At the r2SCAN with HSE06 band edges level, interstitial Na in Na2PtH6 (space group Fm-3m) shows a transition level above valence band (+1/0) of 4.47 eV and a transition level below conduction band (+1/0) of 0.13 eV. According to the study of a defect (r2SCAN, against HSE06's band edges), an oxygen interstitial in Y₃ScO₆ (space group R3̄) has a defect's formation energy in mid-gap, under the growth that favours it of 0.63 eV, an interstitial's formation energy in mid-gap, from its element of -0.47 eV and a defect's formation energy in mid-gap on its cheapest site, under the growth that favours it of 0.63 eV. At the HSE06 level, SnAs₂Po₄ (space group R3̄m) shows a theoretical band gap with spin-orbit coupling of 0.00 eV. According to r2SCAN, InTi₄S₈ (space group F4̄3m) has a nearest neighbours (Ti–S) of 2.38 Å and a nearest neighbours (In–S) of 2.45 Å. At the r2SCAN level, Li2NbF6 (space group P-31m) shows a mean electron effective mass of 31.00 m_e. At the PBEsol level, CsLaRu₄As₄ (space group P4/mmm) shows a volume of 21.1 Å³/atom. According to r2SCAN, BaPdO₃ (space group C2/m) has a bulk modulus of 83 GPa. At the HSE06 level, HgGa₂SeS₃ (space group P1) shows a theoretical band gap of 2.38 eV. According to PBEsol, HfTi3N4 (space group Pmm2) has a density of states within about 0.2 eV of the Fermi level of 0.330 states/eV per atom. According to r2SCAN+rVV10 with HSE06 band edges, a vacant indium site in CdInSbTe (space group R3m) (in the growth regime where the defect forms most readily) has a formation energy with Fermi level at valence band top (charge +1) of 1.77 eV, a formation energy with Fermi level at valence band top (charge 0) of 2.50 eV, a formation energy with Fermi level at valence band top (charge -2) of 3.31 eV and a formation energy with Fermi level at valence band top (charge -3) of 3.96 eV. At the r2SCAN+rVV10 level, La2YTe3 (space group Immm) shows a volume of 32.1 Å³/atom. According to r2SCAN, LaRhIrO₆ (space group P3̄1c) has a rms displacement along one axis at 0 K (La) of 0.036 Å, a rms displacement along one axis at 0 K (Rh) of 0.032 Å, a rms displacement along one axis at 0 K (Ir) of 0.028 Å and a rms displacement along one axis at 0 K (O) of 0.057 Å. According to HSE06, Cd₂Hg₂ZnS₅ (space group I4̄m2) ((001)-plane biaxial strain: -1%) (remark: without LO-TO splitting) has a highest zone-center phonon frequency of 304 cm-1. According to r2SCAN + SOC, RbKRe₂O₈ (space group C2/m) has a valence spin splitting of 0.00 meV, a valence spin splitting coefficient α of 0.00 eV Å, a conduction spin splitting of 0.00 meV and a conduction spin splitting coefficient α of 0.00 eV Å. At the r2SCAN level, USSe (space group Pnma) shows a volume of 22.3 Å³/atom. At the HSE06 + SOC level, hole-type charge carriers in olivine-type CaMgGeO₄ shows a Seebeck coefficient at 600 K (doping 1e+18 per cm³) of 797 μV/K, a Seebeck coefficient at 600 K (doping 1e+19 per cm³) of 599 μV/K, a Seebeck coefficient at 600 K (doping 1e+20 per cm³) of 401 μV/K and a Seebeck coefficient at 600 K (doping 1e+21 per cm³) of 208 μV/K. At the r2SCAN level, Sc₃Au₂Sn₃ (space group P6̄2m) shows a plasma frequency of 3.94 eV, a rms Fermi velocity of 4.71 ×10⁵ m/s, a resistivity times mean free path of 16.5 ×10⁻¹⁶ Ω m², a lowest plasma frequency of 3.43 eV, a highest plasma frequency of 4.78 eV and a resistivity times mean free path along best axis of 12.0 ×10⁻¹⁶ Ω m². According to r2SCAN, In (space group I4/mmm) has a mean Bader charge (In) of 0.00 e. According to r2SCAN+rVV10, AgGe₃Te₄ (space group Pm) has an absorption of a small sphere in water (400 to 700 nm) of 8.4 μm²/μm³ and an absorption of a small sphere in water (700 to 1350 nm) of 3.0 μm²/μm³. At the r2SCAN level, HfZr2C3 (space group P3m1) (+1.6% biaxial strain in the (0001) plane, other dimensions held) shows a theoretical smallest direct gap of 0.650 eV. According to PET-MAD-S 1.6 (machine-learned potential), LuRhPtAu (space group Pmmm) (remark: without LO-TO splitting) has a highest zone-center phonon frequency of 177 cm-1. At the r2SCAN+U+rVV10 level, PuTiCl₆ (space group C2/m) shows an energy above hull of 71 meV/atom, a density of 3.96 g/cm³ and a formation energy with spin-orbit coupling of -2.078 eV/atom. At the PBEsol+DMFT level, a neutral vacant iridium site (4-fold site) in Mg₂Ir₅CoB₂ (space group P4/mbm) (40 atoms/cell) shows a largest lasting moment of a d shell in the paramagnet of 1.638 μB and a largest instantaneous moment of a d shell of 1.939 μB. According to r2SCAN+rVV10 with HSE06 band edges, the orthorhombic LaYO₃(100)/tetragonal SrHCl(001) interface has a valence offset (film less substrate) of -0.521 eV and a conduction offset (film less substrate) of 0.794 eV.